Simulation summary

tetragonal K2CuBr4 (space group P4/mmm) | r2SCAN+rVV10 shifted to the HSE06 gap | calculated onset above band gap: 0.06 eV | onset of direct absorption at 10 per μm: 2.25 eV | direct absorption at 589 nm: 0.00 per μm | efficiency of an ideal solar cell 0.5 μm thick by direct absorption: 14.2 %